Simulation summary

Within SevenNet-0 (machine-learned potential), Co9B2Ge4 [No. 121] is found to have a volume of the conventional unit cell of 324.9 Å³ and a number of formula units Z of 2. Within PET-OMAD-S (machine-learned potential), WMoN2 [P-6m2] is found to have a volume of the conventional unit cell (4 atoms) of 40.02 Å³ and a volume per atom of 10.00 Å³. NiRhTeO6 [P42nm] was studied in r2SCAN meta-GGA, where its volume of the conventional unit cell equals 191.2 Å³ and its number of atoms in the cell equals 18. Within PET-OMAD-S (machine-learned potential), Ba3Al3Si2GeH3 [R3] is found to have a volume of the conventional unit cell (hexagonal axes) of 737.6 Å³ and a number of formula units Z of 3.